r²SCAN+rVV10 run on NaTlTcCl6 in P-31c finished: size of the spin moment per technetium atom with spin-orbit interaction included = 2.05 Bohr magnetons
r²SCAN+rVV10 run on Tl3Ce3SnS8 in R-3m, no. 166 finished: size of the spin moment per cerium atom with spin-orbit interaction included = 0.83 Bohr magnetons, total spin magnetic moment with spin-orbit coupling = 0.83 μB per formula unit
r²SCAN+rVV10 run on MnNbTe4 in P2/m, no. 10 finished: size of the spin moment per manganese atom with spin-orbit interaction included = 3.83 Bohr magnetons, size of the spin moment per niobium atom with spin-orbit interaction included = 0.70 Bohr magnetons, total spin magnetic moment with spin-orbit coupling = 4.24 μB per formula unit
r2SCAN run on MnIrZn2 in I4/mmm, no. 139 finished: size of the spin moment per manganese atom with spin-orbit interaction included = 3.88 Bohr magnetons, size of the spin moment per iridium atom with spin-orbit interaction included = 0.31 Bohr magnetons, total spin magnetic moment with spin-orbit coupling = 4.19 μB per formula unit
r²SCAN+U run on BiMgFe2O6 in R3, no. 146 finished: size of the spin moment per iron atom with spin-orbit interaction included = 3.89 Bohr magnetons, total spin magnetic moment with spin-orbit coupling = 0.93 μB per formula unit
r²SCAN+rVV10 run on RbPuI6 in C2/m finished: size of the spin moment per plutonium atom with spin-orbit interaction included = 4.10 Bohr magnetons, size of the spin moment per iodine atom with spin-orbit interaction included = 0.10 Bohr magnetons
r2SCAN run on KNpF5 in C2/c, no. 15 finished: size of the spin moment per neptunium atom with spin-orbit interaction included = 2.40 Bohr magnetons
r²SCAN+U run on MnScWO6 in P42nm, no. 102 finished: size of the spin moment per manganese atom with spin-orbit interaction included = 3.37 Bohr magnetons
r2SCAN run on Ag2Cr2USe6 in C2/m, no. 12 finished: size of the spin moment per chromium atom with spin-orbit interaction included = 3.09 Bohr magnetons, size of the spin moment per uranium atom with spin-orbit interaction included = 1.77 Bohr magnetons, total spin magnetic moment with spin-orbit coupling = 7.91 μB per formula unit
r2SCAN run on Mg2FeIrGe2 in Ibam finished: size of the spin moment per iron atom with spin-orbit interaction included = 2.61 Bohr magnetons
r2SCAN run on CoIr2Ga3 in P4/mmm, no. 123 finished: size of the spin moment per cobalt atom with spin-orbit interaction included = 1.06 Bohr magnetons
r²SCAN+U run on RbPuNbO6 in C2, no. 5 finished: size of the spin moment per plutonium atom with spin-orbit interaction included = 1.57 Bohr magnetons, total spin magnetic moment with spin-orbit coupling = 1.87 μB per formula unit
r²SCAN+rVV10 run on Na2NpO2Br4 in C2/m, no. 12 finished: size of the spin moment per neptunium atom with spin-orbit interaction included = 0.75 Bohr magnetons
r²SCAN+rVV10 run on FrFeTe2 in Immm, no. 71 finished: size of the spin moment per iron atom with spin-orbit interaction included = 3.34 Bohr magnetons
r2SCAN run on FeNi2PtN in P4/mmm, no. 123 finished: size of the spin moment per iron atom with spin-orbit interaction included = 2.84 Bohr magnetons, size of the spin moment per nickel atom with spin-orbit interaction included = 0.45 Bohr magnetons, size of the spin moment per platinum atom with spin-orbit interaction included = 0.39 Bohr magnetons, total spin magnetic moment with spin-orbit coupling = 4.27 μB per formula unit
r²SCAN+U run on Ba3Sn2MoO9 in C2/m, no. 12 finished: size of the spin moment per molybdenum atom with spin-orbit interaction included = 1.11 Bohr magnetons